trigonal CsTmCdBr₆ [P312, #149] by r2SCAN+rVV10 => in-plane electron effective mass m*ab 0.58 m_e, electron effective mass along c 1.2 m_e
trigonal FrNaAg₂Po₂ [P3̄m1, #164] by r2SCAN+rVV10 => in-plane electron effective mass m*ab 0.033 m_e, electron effective mass along c 0.098 m_e
tetragonal Sr₂Fe₂OS₂F₂ [I4/mmm, #139] by r²SCAN => in-plane electron effective mass m*ab 22 m_e
monoclinic Ba₄AsPBr₂ [P2/m, #10] by r2SCAN+rVV10 => electron effective mass along a direction 9° from the reciprocal axis c* 0.46 m_e, conduction-band effective mass normal to that direction 0.47 m_e
C14H22O2 [P21] by r2SCAN+rVV10 => electron effective mass along b 4.0 m_e
monoclinic RbAuH₄ [C2/c, #15] by r²SCAN => conduction-band effective mass at 4° from the c axis 0.48 m_e, effective mass of conduction electrons along a direction inclined 4° to the reciprocal lattice vector a* 0.82 m_e, electron effective mass along b 0.83 m_e
orthorhombic hydrogen sulfide [Pbcm, #57] by r2SCAN+rVV10 => electron effective mass along b 0.33 m_e, electron mass parallel to the a-axis 0.68 m_e, electron effective mass along c 7.0 m_e
monoclinic Hf₂TiSe₆ [C2/m, #12] by r2SCAN+rVV10 => electron effective mass along b 0.27 m_e, electron effective mass along a direction 12° from the reciprocal axis c* 0.98 m_e, electron effective mass me* at 12° from a 2.2 m_e